Computed values

With MACE-MPA-0 (machine-learned potential), we obtain for Zn4SnSb (P4/mmm) a conventional cell volume of 134.4 Å³ and a number of formula units Z of 1.
With r²SCAN, we obtain for Pd3Au8 (C2/m) a conventional cell volume of 368.3 Å³ and a number of formula units Z of 2.
Calculations on ETO (#221) with r²SCAN yield a conventional cell volume (Z = 1) of 59.30 Å³.
Calculations on B8 magnesium telluride with MACE-MPA-0+D3(BJ) (machine-learned potential) yield a conventional cell volume (Z = 2) of 101.5 Å³ and a volume per atom of 25.37 Å³.
With LDA, we obtain for chalcopyrite CuBSe2 a conventional cell volume of 267.0 Å³ and a number of atoms in the cell of 16.
With r²SCAN, we obtain for β-Ga2Se3 (Cc) a conventional cell volume (20 atoms) of 503.1 Å³.
With PBEsol, we obtain for TiIrGe (#216) a conventional cell volume (12 atoms) of 204.9 Å³ and a volume per atom of 17.07 Å³.
Calculations on Be3AlPBi2 (#187) with PBE yield a conventional cell volume of 140.8 Å³ and a number of atoms in the cell of 7.
Calculations on CdPb4S5 (#71) with PET-OMAD-S (machine-learned potential) yield a conventional cell volume of 489.8 Å³ and a number of atoms in the cell of 20.
With r2SCAN+rVV10, we obtain for KSnP (#186) a conventional cell volume of 176.0 Å³ and a number of atoms in the cell of 6.
Calculations on KAlSeTe (#24) with HSE06 yield a conventional cell volume of 528.2 Å³, a number of atoms in the cell of 16 and a volume per atom of 33.01 Å³.
With PET-OMat-S (machine-learned potential), we obtain for In2NP (#26) a conventional cell volume (Z = 2) of 166.0 Å³.